crystal, space group, method, band gap pressure coefficient [meV/GPa], computed band gap volume deformation potential [eV], K [GPa]
Ag5BiS4, Pmmn, r2SCAN, -54.4, 1.75, 32.1